Simulation summary

Calculations on SrCaRh2In4 (space group Amm2) with DFT (r2SCAN) yield an elastic constant C11 of 99.4 GPa, an elastic constant C12 of 76.9 GPa, an elastic constant C13 of 38.7 GPa, an elastic constant C22 of 95.8 GPa, an elastic constant C23 of 42.6 GPa and an elastic constant C33 of 77.1 GPa.
Calculations on Mg2Cr3VS8 (space group R-3m) with DFT (r2SCAN) yield an elastic constant C11 of 141 GPa, an elastic constant C12 of 65.8 GPa, an elastic constant C13 of 56.4 GPa, an elastic constant C33 of 149 GPa, an elastic constant C44 of 16.1 GPa and an elastic constant C14 of 6.8 GPa.
Calculations on CsFe2F6 (space group Pnma) with r2SCAN+U yield an elastic constant C11 of 65.6 GPa, an elastic constant C12 of 22.0 GPa, an elastic constant C13 of 16.4 GPa, an elastic constant C22 of 107 GPa, an elastic constant C23 of 29.4 GPa and an elastic constant C33 of 70.8 GPa.
With DFT (r2SCAN), we obtain for SrZn2P2 (space group P-3m1) an elastic constant C11 of 146 GPa, an elastic constant C12 of 33.0 GPa, an elastic constant C13 of 34.9 GPa, an elastic constant C33 of 134 GPa, an elastic constant C44 of 38.7 GPa and an elastic constant C14 of 8.2 GPa.
Calculations on MgV3O6 (space group P1) with r2SCAN+U yield an elastic constant C11 of 232 GPa, an elastic constant C12 of 71.7 GPa, an elastic constant C13 of 94.1 GPa, an elastic constant C22 of 188 GPa, an elastic constant C23 of 86.2 GPa and an elastic constant C33 of 284 GPa.
With DFT (r2SCAN), we obtain for low-cristobalite AlPO4 (space group C2221) an elastic constant C11 of 41.4 GPa, an elastic constant C12 of 4.7 GPa, an elastic constant C13 of -4.9 GPa, an elastic constant C22 of 41.9 GPa, an elastic constant C23 of -4.8 GPa and an elastic constant C33 of 36.5 GPa.
With DFT (r2SCAN), we obtain for Ca2RhCu3Ge4 (space group P-4m2) an elastic constant C11 of 124 GPa, an elastic constant C12 of 64.6 GPa, an elastic constant C13 of 81.0 GPa, an elastic constant C33 of 146 GPa, an elastic constant C44 of 34.3 GPa and an elastic constant C66 of 31.1 GPa.
With DFT (r2SCAN), we obtain for GdNbO4 (space group C2/c) an elastic constant C11 of 221 GPa, an elastic constant C12 of 71.0 GPa, an elastic constant C13 of 141 GPa, an elastic constant C22 of 218 GPa, an elastic constant C23 of 94.5 GPa and an elastic constant C33 of 272 GPa.